DFT results

ScGa3InN5 (space group Imm2) was studied in r2SCAN meta-GGA, where its cell volume V equals 210.5 Å³, its number of formula units Z equals 2 and its volume per atom equals 10.52 Å³.
CoInRh2 (space group Fm-3m) was studied in DFT-LDA, where its cell volume V (Z = 4) equals 224.4 Å³.
Within vdW-DF-cx, Ge2Se3 (space group P-3m1) is found to have a cell volume V (Z = 1) of 108.6 Å³.
Within DFT (PBEsol), zincblende boron arsenide is found to have a cell volume V of 108.8 Å³, a number of formula units Z of 4 and a volume per atom of 13.60 Å³.
C2GaZr4 (space group Cmcm) was studied in r2SCAN meta-GGA, where its cell volume V equals 461.7 Å³ and its number of formula units Z equals 4.
SrBaNI (space group P63mc) was studied in PET-OMAD-S (machine-learned potential), where its cell volume V (Z = 2) equals 226.3 Å³.
Ga5PdRu4 (space group P4/mmm) was studied in r2SCAN+SOC, where its cell volume V equals 136.6 Å³ and its number of formula units Z equals 1.
Within r2SCAN meta-GGA, SnGeSiCO8 (space group Imm2) is found to have a cell volume V of 279.9 Å³ and a number of atoms in the cell of 24.
BiBr9Cl3Cs4Nb (space group Cm) was studied in DFT (PBE), where its cell volume V equals 1465 Å³ and its number of formula units Z equals 2.
CsCl-type CoSi (space group Pm-3m) was studied in r2SCAN meta-GGA, where its cell volume V equals 21.09 Å³ and its number of formula units Z equals 1.
AlN3Sc2 (space group C2/m) was studied in DFT (PBEsol), where its cell volume V (Z = 4) equals 246.7 Å³.
PaZrN3 (space group C2/m) was studied in r2SCAN meta-GGA, where its cell volume V equals 263.0 Å³ and its number of atoms in the cell equals 20.
RbLaZr2O6 (space group Amm2) was studied in DFT (PBE), where its cell volume V equals 293.6 Å³ and its number of atoms in the cell equals 20.
Within r2SCAN meta-GGA, AsORuTb (space group P4/nmm) is found to have a cell volume V of 131.2 Å³ and a number of atoms in the cell of 8.
Within DFT (PBEsol), Co3MgO4 (space group P3m1) is found to have a cell volume V (Z = 1) of 89.87 Å³ and a volume per atom of 11.23 Å³.
Within SevenNet-l3i5 (machine-learned potential), Sc3RhRu2Ge3 (space group Amm2) is found to have a cell volume V (18 atoms) of 300.7 Å³.
Within vdW-DF-cx, Ba2YCu3O7 (space group Pmmm) is found to have a cell volume V (13 atoms) of 169.8 Å³.
Within r2SCAN meta-GGA, In3Y3Zr2 (space group P63/mcm) is found to have a cell volume V (16 atoms) of 424.5 Å³ and a volume per atom of 26.53 Å³.
AsGa2In2Sb3 (space group R-3m) was studied in r2SCAN meta-GGA, where its cell volume V (hexagonal axes) equals 591.3 Å³, its number of atoms in the cell equals 24 and its volume per atom equals 24.64 Å³.
Mn3O24P6V (space group R3) was studied in r2SCAN+U, where its cell volume V (hexagonal axes) equals 1225 Å³ and its number of formula units Z equals 3.
Within r2SCAN+rVV10, CrCs2CuSe4 (space group Fddd) is found to have a cell volume V (64 atoms) of 1997 Å³.
Within r2SCAN meta-GGA, CdTeF6 (space group R-3) is found to have a cell volume V (hexagonal axes, 24 atoms) of 391.4 Å³ and a volume per atom of 16.31 Å³.
Within r2SCAN meta-GGA, In4GaBN6 (space group P3) is found to have a cell volume V (12 atoms) of 154.6 Å³.
Within DFT (PBE), Cu3PAs (space group Pmm2) is found to have a cell volume V of 83.14 Å³ and a number of formula units Z of 1.
Within r2SCAN meta-GGA, In3O7V (space group Cmcm) is found to have a cell volume V (Z = 4) of 526.7 Å³ and a volume per atom of 11.97 Å³.
NbReS3Se (space group P3m1) was studied in PBE+D3(BJ), where its cell volume V equals 110.7 Å³ and its number of atoms in the cell equals 6.
CdCu2Ga2Hg3Se8 (space group C2) was studied in DFT (PBEsol), where its cell volume V equals 798.9 Å³, its number of atoms in the cell equals 32 and its volume per atom equals 24.97 Å³.
Within SevenNet-l3i5 (machine-learned potential), FeMgPt2 (space group P4/mmm) (remark: doubtful: it relaxed to a cell whose proportions differ from the given one's by over 8%) is found to have a cell volume V of 57.48 Å³ and a number of formula units Z of 1.
Within DFT-LDA, AlMgSb (space group I4/mmm) is found to have a cell volume V of 258.0 Å³ and a number of atoms in the cell of 12.
double perovskite Ba2O6SbSc was studied in GAM, where its cell volume V equals 574.6 Å³ and its number of atoms in the cell equals 40.
Sn7Se6Te (space group C2/m) was studied in DFT (PBEsol), where its cell volume V (28 atoms) equals 755.3 Å³ and its volume per atom equals 26.98 Å³.
Within DFT (PBEsol), Au2BaMgZn (space group I-4m2) is found to have a cell volume V (Z = 2) of 231.1 Å³.